Calculated properties

With r2SCAN, we obtain for cubic WAl12 [Im-3, No. 204] a nearest neighbours (W–Al) of 2.71 Å.
Calculations on monoclinic RbNI [P21/c, No. 14] with r2SCAN+rVV10 yield a nearest neighbours (N–N) of 1.09 Å, a nearest neighbours (Rb–N) of 3.16 Å and a nearest neighbours (Rb–I) of 3.61 Å.